Computed values

RuMnTe4 [P2/m, #10] was studied in HSE06 (remark: doubtful: it includes the strain energy of another functional's geometry), where its ΔHf equals -0.26 eV/atom.

Within SCAN, Pb5HgSe6 [C2/m, #12] (remark: doubtful: it includes the strain energy of another functional's geometry) is found to have a ΔHf of -0.49 eV/atom.

Within r²SCAN, Mg36Hf4BiN3 [P-3m1, #164] is found to have a ΔHf of -0.25 eV/atom.

Lu2InSe [R-3m] was studied in HSE06 (remark: doubtful: it includes the strain energy of another functional's geometry), where its ΔHf equals -1.12 eV/atom.

Within r²SCAN, Rb2Na2CmO4 [C2/m, #12] is found to have a ΔHf of -1.93 eV/atom.

NaSCN·2H2O [P-1, #2] was studied in r²SCAN+rVV10, where its ΔHf equals -0.82 eV/atom.

BaAgAuGeSe4 [C2] was studied in r²SCAN+rVV10, where its ΔHf equals -0.81 eV/atom.

Within r²SCAN+U, AgVF5 [C2/c] is found to have a ΔHf of -2.51 eV/atom.

Within r²SCAN, ScLa2Y [I-4m2, #119] is found to have a ΔHf of 0.08 eV/atom.

HgCu2SbS4 [I-42m, #121] was studied in HSE06 (remark: doubtful: it includes the strain energy of another functional's geometry), where its ΔHf equals -0.18 eV/atom.

InZr2Se4 [P2/m, #10] was studied in r²SCAN+rVV10, where its ΔHf equals -1.31 eV/atom.

NiSi2 [Fm-3m] was studied in r²SCAN, where its ΔHf equals -0.35 eV/atom. As measured, it has a formation enthalpy of -20.7 kcal/mol (CaF2 type).